First-principles data

Q: What does r2SCAN give for the 193Ir Mössbauer spectrum of K4IrO5 [I4]?
A: The chemical isomer shift of Ir relative to iridium metal is 0.89 mm/s.